When WNb2Al9 in Fmmm is calculated with DFT-PBEsol, the unit cell volume (Z = 4) is 737.1 Å³.
We ran MACE-MPA-0 (machine-learned potential) on LiTaO₃ in Pnma, no. 62 and found that its volume of the conventional unit cell is 218.1 Å³ and its number of formula units Z is 4.
When LaHfRh₂ in P4/mmm, no. 123 is calculated with hybrid DFT (HSE06), the volume of the conventional unit cell is 79.01 Å³, the number of formula units Z is 1 and the volume per atom is 19.75 Å³.
When BaSrZnB₂O₆ in Cm, no. 8 is calculated with r2SCAN+D3(BJ), the conventional cell volume is 262.9 Å³, the number of atoms in the cell is 22 and the volume per atom is 11.95 Å³.
We ran r2SCAN+rVV10 on K₃CeZr₂Se₆ in C2/m, no. 12 and found that its unit cell volume (24 atoms) is 651.1 Å³.
We ran DFT-PBEsol on Ca2Ni3As in R-3m and found that its unit cell volume (hexagonal axes) is 278.0 Å³ and its number of atoms in the cell is 18.
When tetragonal KNbO₃ is calculated with WC, the unit-cell volume (Z = 1) is 63.96 Å³.
We ran hybrid DFT (HSE06) on Al₄NAs₂P in P3m1, no. 156 and found that its unit cell volume (8 atoms) is 151.0 Å³.
When HfSi in Cmmm is calculated with DFT (LDA), the cell volume V (Z = 2) is 66.33 Å³.
We ran rSCAN on Heusler MnCo2Sb in Fm-3m and found that its unit-cell volume is 212.4 Å³ and its number of formula units Z is 4.
When Ca₂Ta₂O₇ in C2, no. 5 is calculated with HSE06+D3, the volume of the conventional unit cell is 3878 Å³, the number of formula units Z is 28 and the volume per atom is 12.59 Å³.
We ran r2SCAN+D3(BJ) on MgAgI3 in R-3 and found that its unit cell volume (hexagonal axes, Z = 6) is 999.2 Å³ and its volume per atom is 33.31 Å³.
When HfNbSi₄C₆ in Cm, no. 8 is calculated with MACE-MPA-0 (machine-learned potential), the unit cell volume (24 atoms) is 285.8 Å³.
When Pt2TiO6 in Pmn21 is calculated with r2SCAN+U, the volume of the conventional unit cell (18 atoms) is 191.9 Å³.
When LiAg₂PS₄ in I4̄2m, no. 121 is calculated with DFT (r2SCAN), the cell volume V is 340.5 Å³ and the number of atoms in the cell is 16.
When Ge₂S₅ in C2/m, no. 12 is calculated with DFT (r2SCAN), the volume of the unit cell is 334.7 Å³ and the number of atoms in the cell is 14.
When WReO₆ in Cmmm, no. 65 is calculated with PET-OMAD-S (machine-learned potential), the volume of the unit cell (48 atoms) is 708.8 Å³.
We ran rev-vdW-DF2 on BN in P6̄m2, no. 187 and found that its cell volume is 35.35 Å³ and its number of atoms in the cell is 4.
We ran vdW-DF2 on matlockite (PbFCl) in P4/nmm, no. 129 and found that its unit-cell volume is 134.7 Å³ and its number of atoms in the cell is 6.
We ran BEEF-vdW on Ba2Y2O5 in C2/m and found that its volume of the unit cell is 321.9 Å³, its number of formula units Z is 2 and its volume per atom is 17.88 Å³.
We ran DFT-PBEsol on AlBN₂ in P4̄m2, no. 115 and found that its conventional cell volume (Z = 1) is 32.25 Å³ and its volume per atom is 8.062 Å³.
When Ti₂HfMoC₄ in P2/m, no. 10 is calculated with DFT-PBE, the unit cell volume is 86.35 Å³, the number of formula units Z is 1 and the volume per atom is 10.79 Å³.
We ran vdW-DF2 on AlGaS₃ in Cc, no. 9 and found that its cell volume V is 519.7 Å³ and its number of atoms in the cell is 20.
We ran hybrid DFT (HSE06) on rock-salt YSe and found that its conventional cell volume (Z = 4) is 189.1 Å³.
We ran PET-OMAD-S (machine-learned potential) on VW in Fd3̄m, no. 227 and found that its unit cell volume (Z = 8) is 230.3 Å³.
We ran r2SCAN+U+rVV10 on Ti₂Cl₅ in Cm, no. 8 and found that its unit cell volume (Z = 2) is 328.0 Å³ and its volume per atom is 23.43 Å³.
When InCl in Cmcm, no. 63 is calculated with PET-OMAD-S (machine-learned potential), the cell volume V (Z = 4) is 221.6 Å³.
When PtBrCl in P-1 is calculated with r2SCAN+rVV10, the unit cell volume is 143.9 Å³ and the number of formula units Z is 2.
When ordered GaAs₀.₈Sb₀.₂ in I4̄m2, no. 119 is calculated with DFT (r2SCAN), the volume of the conventional unit cell (20 atoms) is 478.2 Å³ and the volume per atom is 23.91 Å³.
We ran DFT (r2SCAN) on BaSrFe4O8 in P-31m (remark: not the ground state) and found that its unit cell volume is 211.4 Å³, its number of formula units Z is 1 and its volume per atom is 15.10 Å³.
We ran DFT (r2SCAN) on PtCuSn2 in P-3m1 and found that its conventional cell volume (Z = 1) is 78.04 Å³ and its volume per atom is 19.51 Å³.
When ordered RuPdSb₀.₅As₀.₅ in P4̄m2, no. 115 is calculated with MS-B86bl, the cell volume V (6 atoms) is 102.1 Å³.